Simulation summary

1. Au2Ag3 (space group I4/mmm), In substituting for Ag (next to 8 Ag and 4 Au), 1 in 15: SCAN+rVV10 (remark: doubtful: it includes the strain energy of another functional's geometry) energy of substitution -0.3 eV
2. GaMgPt2 (space group I4/mmm), Li-on-Mg substitution (Li(Mg)), 1 out of 8: r²SCAN energy of substitution -0.1 eV
3. La5NS4 (space group C2/m), Gd substituting for La (site 2 of 3), 1 in 15: HSE06 (remark: doubtful: it includes the strain energy of another functional's geometry) energy of substitution 0.3 eV
4. Au3MgPd3 (space group P63/m), Ag-on-Pd substitution (Ag(Pd)), 1 out of 12: PET-OMat-S (machine-learned potential) energy of substitution 0.2 eV
5. A15 GeMo3, Mg-on-Ge substitution (Mg(Ge)), 1 out of 8: optB88-vdW (remark: doubtful: it includes the strain energy of another functional's geometry) energy of substitution 0.9 eV
6. AgAlCd2S4 (space group I-42m), Sn-on-Al substitution (Sn(Al)), 1 out of 4: LDA (remark: doubtful: it includes the strain energy of another functional's geometry) energy of substitution 2.8 eV
7. As2AuLaZn (space group P3m1), In-on-Zn substitution (In(Zn)), 1 out of 9: PBEsol energy of substitution 0.6 eV
8. As7GaIn7Sb (space group Cm), Zn-on-In substitution (Zn(In)) (site 1 of 5), 1 out of 14: MACE-MPA-0 (machine-learned potential) energy of substitution -0.1 eV
9. AlCrCu (space group P4/nmm), Cd-on-Al substitution (Cd(Al)), 1 out of 8: BEEF-vdW energy of substitution 1.6 eV
10. Sr4CaB3N6 (space group Im-3m), C substituting for N, 1 in 12: vdW-DF-cx (remark: doubtful: it includes the strain energy of another functional's geometry) energy of substitution 1.9 eV
11. Al4Cu2NiRu (space group Amm2), Cd-on-Al substitution (Cd(Al)) (site 1 of 2), 1 out of 16: MACE-MPA-0 (machine-learned potential) energy of substitution 1.4 eV
12. AuFeO6Sr2 (space group R-3), Ca-on-Sr substitution (Ca(Sr)), 1 out of 6: optPBE-vdW (remark: not the ground state; doubtful: it includes the strain energy of another functional's geometry) energy of substitution 0.1 eV
13. AlCTi2 MAX phase (space group P63/mmc), N-on-C substitution (N(C)), 1 out of 8: r²SCAN energy of substitution -2.0 eV
14. cubic inverse perovskite Ca3GeO, Ta-on-Ca substitution (Ta(Ca)), 1 out of 24: r²SCAN energy of substitution 3.9 eV
15. AuAs2F12 (space group P-1), Cl substituting for F (site 5 of 6), 1 in 24: r²SCAN+D3(BJ) (remark: doubtful) energy of substitution 1.3 eV
16. Ba3MgO (space group Pm-3m), Li substituting for Mg, 1 in 8: r²SCAN energy of substitution 0.2 eV
17. B2 PdCu (space group Pm-3m), Ag substituting for Pd, 1 in 16: PET-MAD-S 1.6 (machine-learned potential) energy of substitution 0.4 eV
18. Al2BaMg5 (space group Immm), Zn-on-Al substitution (Zn(Al)), 1 out of 16: PBEsol energy of substitution -0.1 eV
19. Mg5Rh6Cu (space group C2/m), Pd substituting for Rh (next to 2 Cu, 6 Mg and 6 Rh), 1 in 12: r²SCAN+rVV10 energy of substitution -0.7 eV
20. In3AlN3As (space group Pm), C substituting for As, 1 in 4: r²SCAN energy of substitution 0.6 eV
21. CaBi2RuO6 (space group R3), Cd substituting for Bi (site 1 of 2), 1 in 6: r²SCAN (remark: doubtful: the reference from which the result counts may be unsound) energy of substitution -0.6 eV
22. AlCo4Nb (space group F-43m), Zn-on-Al substitution (Zn(Al)), 1 out of 4: r²SCAN energy of substitution 0.7 eV
23. chalcopyrite CdP2Sn, Mo-on-Sn substitution (Mo(Sn)), 1 out of 8: HSE06 energy of substitution 1.2 eV
24. AuPd2Sn (space group P4/mmm), Ga-on-Sn substitution (Ga(Sn)), 1 out of 8: SevenNet-0 (machine-learned potential) energy of substitution -0.1 eV